Computed values

[HSE06] CsBO2 [Fd-3m]: cell volume = 374.4 Å³, number of atoms in the cell = 32
[r2SCAN] monoclinic As2 O8 Si1 Sr1 [C2/m]: volume of the conventional unit cell (Z = 2) = 301.0 Å³
[SCAN] tetragonal Ga2 Ni1 Ta1 [I4/mmm]: unit cell volume = 114.5 Å³, number of formula units Z = 2, volume per atom = 14.31 Å³
[PBE] cubic Ge1 Ta1 [F-43m]: unit cell volume = 200.2 Å³, number of atoms in the cell = 8, volume per atom = 25.03 Å³
[r2SCAN+rVV10] KNa2SbCl6 [R3]: volume of the conventional unit cell (hexagonal axes) = 827.1 Å³, number of atoms in the cell = 30, volume per atom = 27.57 Å³
[r2SCAN] monoclinic Ba1 Be4 F16 Sr3 [Pm]: volume of the unit cell = 299.8 Å³, number of formula units Z = 1
[PBEsol] Ti6AlInC2 [Fm-3m]: unit-cell volume (40 atoms) = 580.1 Å³
[SCAN+rVV10] orthorhombic Hf4 In1 [Immm]: cell volume (Z = 2) = 214.0 Å³, volume per atom = 21.40 Å³
[HSE06] orthorhombic Ca1 F1 N1 O1 Sr2 [Pnma]: volume of the conventional unit cell (Z = 4) = 412.3 Å³, volume per atom = 17.18 Å³
[PBEsol] tetragonal Mo1 O6 W1 [P4/mmm]: cell volume = 109.2 Å³, number of formula units Z = 1
[r2SCAN] tetragonal La1 N2 Re1 [P4/mmm]: volume of the unit cell = 56.84 Å³, number of atoms in the cell = 4
[r2SCAN+D4] monoclinic SiC3H9Cl [P21/m]: unit cell volume (28 atoms) = 308.6 Å³, volume per atom = 11.02 Å³
[optB88-vdW] CdI2-type SiS2 [P-3m1]: unit cell volume (3 atoms) = 55.11 Å³
[r2SCAN] Ti4Ga2CN [P-3m1]: cell volume V (Z = 1) = 106.1 Å³
[PBEsol] trigonal Pb3 S4 Se2 Sn3 [P3m1]: unit-cell volume = 305.9 Å³, number of atoms in the cell = 12, volume per atom = 25.49 Å³
[r2SCAN] monoclinic Ca1 Mg2 O6 W1 [P21/c]: cell volume V = 230.7 Å³, number of atoms in the cell = 20, volume per atom = 11.54 Å³